{"formula": "Sc3Mn2Ag intermetallic", "sg": "No. 123", "xc": "DFT-PBEsol", "unit cell volume [Å³]": 101.4, "number of formula units Z": 1, "volume per atom [Å³]": 16.90}
{"formula": "Y3Au2In3 intermetallic", "sg": "No. 189", "xc": "DFT-r2SCAN", "unit cell volume [Å³]": 194.1, "number of formula units Z": 1, "volume per atom [Å³]": 24.26}
{"formula": "tetragonal perovskite barium metatitanate", "xc": "mBEEF", "unit cell volume (5 atoms) [Å³]": 65.50, "volume per atom [Å³]": 13.10}
{"formula": "Pb5Sn2Se2Te5", "sg": "R3m", "xc": "DFT-PBEsol", "unit cell volume (hexagonal axes) [Å³]": 1313, "number of formula units Z": 3}
{"formula": "copper tungsten oxide CuW2O6", "sg": "No. 71", "xc": "r²SCAN+U", "unit cell volume [Å³]": 418.7, "number of atoms in the cell": 36}
{"formula": "potassium tetrafluoroaurate(III)", "sg": "No. 88", "xc": "DFT-PBE", "unit cell volume [Å³]": 432.5, "number of formula units Z": 4}
{"formula": "cesium scandium chloride Cs2ScCl5", "sg": "No. 123", "xc": "PET-OMat-S (machine-learned potential)", "unit cell volume (Z = 1) [Å³]": 299.6}
{"formula": "Sc5Ga4 intermetallic", "sg": "No. 12", "xc": "DFT-r2SCAN", "unit cell volume (Z = 2) [Å³]": 353.0}
{"formula": "gallium bismuth telluride GaBiTe2", "sg": "No. 12", "xc": "DFT-r2SCAN", "unit cell volume [Å³]": 248.7, "number of atoms in the cell": 8, "volume per atom [Å³]": 31.09}
{"formula": "Zr3HfS3Se5", "sg": "No. 156", "xc": "MACE-MPA-0+D3(BJ) (machine-learned potential)", "unit cell volume [Å³]": 281.7, "number of formula units Z": 1, "volume per atom [Å³]": 23.47}
{"formula": "ordered Nb4Mo0.5W0.5", "sg": "No. 2", "xc": "DFT-HSE06", "unit cell volume (10 atoms) [Å³]": 173.2}
{"formula": "magnesium zinc phosphide Mg2ZnP2", "sg": "No. 156", "xc": "r²SCAN+rVV10", "unit cell volume (Z = 1) [Å³]": 90.40, "volume per atom [Å³]": 18.08}
{"formula": "Bi2Te3O9", "sg": "No. 176", "xc": "DFT-r2SCAN", "unit cell volume (28 atoms) [Å³]": 544.3}
{"formula": "TaNb3As2Sb2", "sg": "Pmm2", "xc": "PET-OMat-S (machine-learned potential)", "unit cell volume [Å³]": 157.8, "number of formula units Z": 1, "volume per atom [Å³]": 19.72}
{"formula": "UPd2Sn3", "sg": "P6/mmm", "xc": "PET-OMat-S (machine-learned potential)", "remark": "not the ground state", "unit cell volume [Å³]": 136.3, "number of formula units Z": 1}
{"formula": "zirconium aluminum carbide Zr2Al3C4", "sg": "No. 194", "xc": "DFT-PBEsol", "unit cell volume (18 atoms) [Å³]": 213.4}
{"formula": "Sc6YGa3N10", "sg": "Amm2", "xc": "PET-MAD-S 1.6 (machine-learned potential)", "unit cell volume (Z = 2) [Å³]": 447.7}
{"formula": "chromium diselenide", "sg": "No. 164", "xc": "vdW-DF-cx", "unit cell volume [Å³]": 57.93, "number of atoms in the cell": 3}
{"formula": "indium gallium zinc oxide", "sg": "No. 160", "xc": "PET-MAD-S 1.6+D3(BJ) (machine-learned potential)", "unit cell volume (hexagonal axes) [Å³]": 242.3, "number of atoms in the cell": 21}
{"formula": "Te4Sb3AsBr4", "sg": "No. 8", "xc": "DFT (LDA)", "unit cell volume (24 atoms) [Å³]": 727.6, "volume per atom [Å³]": 30.32}
{"formula": "FeCoAs2O8", "sg": "C2", "xc": "PBE+U", "unit cell volume [Å³]": 235.7, "number of formula units Z": 2, "volume per atom [Å³]": 9.820}
{"formula": "Hf3GeO8", "sg": "No. 8", "xc": "optB88-vdW", "unit cell volume [Å³]": 334.1, "number of formula units Z": 2, "volume per atom [Å³]": 13.92}
{"formula": "SnCdNa2Se2S2", "sg": "No. 5", "xc": "DFT-PBEsol", "unit cell volume (Z = 2) [Å³]": 447.1}
{"formula": "Ti2CoAu intermetallic", "sg": "No. 123", "xc": "DFT-PBEsol", "remark": "doubtful: it relaxed to a cell whose proportions differ from the given one's by over 8%", "unit cell volume [Å³]": 57.93, "number of atoms in the cell": 4, "volume per atom [Å³]": 14.48}
{"formula": "FeGe2", "sg": "I4/mcm", "xc": "DFT-r2SCAN", "unit cell volume [Å³]": 172.4, "number of formula units Z": 4}
{"formula": "LaGa4", "sg": "I4/mmm", "xc": "r²SCAN+rVV10", "unit cell volume [Å³]": 201.4, "number of formula units Z": 2}
{"formula": "ordered Ca0.75Sr0.25", "sg": "No. 221", "xc": "SCAN", "unit cell volume [Å³]": 182.5, "number of atoms in the cell": 4}
{"formula": "ordered ZnS0.5Se0.5", "sg": "No. 156", "xc": "DFT-r2SCAN", "unit cell volume [Å³]": 84.03, "number of atoms in the cell": 4}
{"formula": "Gd2Ir7", "sg": "R-3m", "xc": "DFT-r2SCAN", "unit cell volume (hexagonal axes) [Å³]": 947.7, "number of formula units Z": 6, "volume per atom [Å³]": 17.55}
{"formula": "RuAl4 intermetallic", "sg": "No. 187", "xc": "DFT-r2SCAN", "unit cell volume [Å³]": 152.3, "number of atoms in the cell": 10}
{"formula": "P3NF6", "sg": "No. 176", "xc": "r²SCAN+D4", "unit cell volume (Z = 2) [Å³]": 318.4}
{"formula": "W5Mo intermetallic", "sg": "No. 12", "xc": "EAM (force field)", "unit cell volume [Å³]": 190.5, "number of formula units Z": 2, "volume per atom [Å³]": 15.87}